Calculated properties

Formula & Space group & Case & Functional & Remark & Result & expt. \\
\hline
tetragonal Be₂SSe & I4̄2d & at 4 GPa & r2SCAN meta-GGA & - & lowest zone-centre optic mode frequency (negative when imaginary) 167.5 cm^-1; mean clamped-ion dielectric constant 5.353; static refractive index n(0) averaged over directions 2.314; Δn (ne − no) 0.000 & - \\
MnFe2Ni & I4/mmm & +2% biaxial strain in the (001) plane & DFT (PBEsol) & doubtful & lowest zone-centre optic mode frequency (negative when imaginary) 195.2 cm^-1 & - \\
tetragonal MgCd₂ZnSe₄ & P4̄2m & - & PET-OMAD-S (machine-learned potential) & - & lowest zone-centre optic mode frequency (negative when imaginary) 39.00 cm^-1; mean κ_lat (T = 300 K) 5.494 W m⁻¹ K⁻¹; lattice thermal conductivity κ⊥ (normal to c) at room temperature 5.708 W m⁻¹ K⁻¹; lattice thermal conductivity parallel to c (300 K) 5.064 W m⁻¹ K⁻¹; orientation-averaged phonon thermal conductivity at room temperature for isotopically pure material 5.614 W m⁻¹ K⁻¹ & - \\
rhombohedral SrNiAuCd & R3m & on the lattice of SrNiAuZn & MACE-MPA-0 (machine-learned potential) & - & lowest zone-centre optic mode frequency (negative when imaginary) 70.94 cm^-1 & - \\
tetragonal Mg₂Y₂AgAu₃ & I4mm & - & r2SCAN meta-GGA & - & lowest zone-centre optic mode frequency (negative when imaginary) 44.76 cm^-1 & - \\
tetragonal AsGaO₂S & P4mm & - & MACE-MPA-0 (machine-learned potential) & - & lowest zone-centre optic mode frequency (negative when imaginary) -194.2 cm^-1 & - \\
cubic As₄SiS₈ & F4̄3m & at 1 GPa & DFT (PBEsol) & - & lowest zone-centre optic mode frequency (negative when imaginary) 64.48 cm^-1; mean clamped-ion dielectric constant 11.53; static refractive index n(0) averaged over directions 3.396; Δn (ne − no) 0.000 & - \\
trigonal Hg₃ZnS₃Se & P3m1 & on the lattice of Cd3ZnS3Se & DFT (PBEsol) & - & lowest zone-centre optic mode frequency (negative when imaginary) 14.21 cm^-1 & - \\
rhombohedral Ba₂HgCu & R3m & - & MACE-MPA-0 (machine-learned potential) & - & lowest zone-centre optic mode frequency (negative when imaginary) 51.89 cm^-1 & - \\
delafossite CuInO2 & R-3m & +2.4% shear strain between [11-20] and [1-100] & PET-MAD-S 1.6 (machine-learned potential) & - & lowest zone-centre optic mode frequency (negative when imaginary) 123.2 cm^-1 & - \\
orthorhombic BeMg₃Se₂Te₂ & Pmm2 & - & DFT (PBEsol) & - & lowest zone-centre optic mode frequency (negative when imaginary) 36.09 cm^-1; mean clamped-ion dielectric constant 5.712; static refractive index n(0) averaged over directions 2.390 & - \\
tetragonal NbTiGe & I4/mmm & - & MACE-MPA-0 (machine-learned potential) & - & lowest zone-centre optic mode frequency (negative when imaginary) 93.84 cm^-1 & - \\
tetragonal MgCdPt₂In₂ & P4̄m2 & - & HSE06 hybrid DFT & - & lowest zone-centre optic mode frequency (negative when imaginary) 74.35 cm^-1 & - \\
cubic NbOsAs & F4̄3m & - & PET-OMat-S (machine-learned potential) & - & lowest zone-centre optic mode frequency (negative when imaginary) 181.7 cm^-1; mean κ_lat (T = 300 K) 21.92 W m⁻¹ K⁻¹; orientation-averaged phonon thermal conductivity at room temperature for isotopically pure material 22.12 W m⁻¹ K⁻¹ & - \\
orthorhombic LaYO₃ & Pnma & at 6 GPa & r2SCAN+D3(BJ)-ATM & - & lowest zone-centre optic mode frequency (negative when imaginary) 74.70 cm^-1; mean clamped-ion dielectric constant 4.284; static refractive index n(0) averaged over directions 2.070 & - \\
TaW2Mo & Immm & - & r2SCAN meta-GGA & - & lowest zone-centre optic mode frequency (negative when imaginary) 154.8 cm^-1 & - \\
rhombohedral Ga₃Al₂P₂Sb₃ & R3m & on the lattice of Ga3Al2As2Sb3 & SevenNet-0 (machine-learned potential) & - & lowest zone-centre optic mode frequency (negative when imaginary) 34.46 cm^-1 & - \\
tetragonal Mg₂SiSn & I4/mmm & - & DFT (PBEsol) & - & lowest zone-centre optic mode frequency (negative when imaginary) 88.10 cm^-1 & - \\
tetragonal NbW₅Mo₂ & I4/mmm & - & PET-OMAD-S (machine-learned potential) & - & lowest zone-centre optic mode frequency (negative when imaginary) 123.1 cm^-1 & - \\
columbite TiO₂ & - & - & r2SCAN+D3(BJ)-ATM & - & lowest zone-centre optic mode frequency (negative when imaginary) 151.0 cm^-1; mean clamped-ion dielectric constant 6.690; static refractive index n(0) averaged over directions 2.586 & TiO2 (phase not stated): refractive index = 2.71 (average index); TiO2 (rutile, P42/mnm): electronic permittivity = 7.37 (weighted mean over directions) \\
tetragonal NiCuIn₄ & P4/mmm & - & DFT (PBEsol) & - & lowest zone-centre optic mode frequency (negative when imaginary) 74.49 cm^-1 & - \\
beta-Sn & I41/amd & -3.6% uniaxial strain along [100] & PET-OMat-S (machine-learned potential) & - & lowest zone-centre optic mode frequency (negative when imaginary) 54.92 cm^-1 & - \\
monoclinic Sr₂GeSe₄ & P2₁/m & - & r2SCAN meta-GGA & - & lowest zone-centre optic mode frequency (negative when imaginary) -44.13 cm^-1; mean clamped-ion dielectric constant 5.374; static refractive index n(0) averaged over directions 2.318 & - \\
hexagonal RbAg₅ & P6/mmm & - & DFT (PBEsol) & - & lowest zone-centre optic mode frequency (negative when imaginary) 54.17 cm^-1; phonon-limited in-plane resistivity ρab at room temperature 10.48 μΩ·cm; c-axis electron-phonon resistivity at room temperature 5.610 μΩ·cm; electron-phonon coupling constant λ 0.206; 300 K electron mean free path 22.75 nm & - \\